DFT results

compound, space group, functional, L* (CIELAB colour), color coordinate a*, CIE 1976 b* coordinate, C*
VRhIrGa, I-4m2, r²SCAN, 81, -1, -4, 4
Ge3Ni4SiY2, "P-4m2, tetragonal", r²SCAN, 72, 6, 3, 7
As2AuBi, "C2/m, monoclinic", r²SCAN, 80, -2, 2, 2
Au2Ga3Y2, "C2/m, monoclinic", r²SCAN, 79, -1, 4, 4
AlY2Zn2, "Immm, orthorhombic", r²SCAN, 80, 1, 9, 9
Pd4AuZn5, P4/mmm, r²SCAN, 82, 4, 12, 13
CoScSi2, "Immm, orthorhombic", r²SCAN, 72, 1, -2, 2
AgAl3, "P-1, triclinic", r²SCAN, 90, 1, -1, 2
Ag3AuSc, "Cm, monoclinic", r²SCAN, 80, -1, 4, 5
Y3Mg3PtGa2, P-62m, r²SCAN, 82, -6, 7, 9
Th2CmO6, "P-3m1, trigonal", r²SCAN, 45, 1, 0.00, 1
Ga4MgPt3Sr2, "P-4m2, tetragonal", r²SCAN, 83, 1, 7, 7
AlSn3Sr, "I4mm, tetragonal", r²SCAN, 82, 3, -4, 5
Ga4PtRhY2, "Amm2, orthorhombic", r²SCAN, 77, 2, 5, 6
Ba2O6RhSb, "Fm-3m, cubic", r²SCAN, 52, -3, -3, 4
Cu4GaLa2Zn3, "P-4m2, tetragonal", r²SCAN, 85, 0.00, 8, 8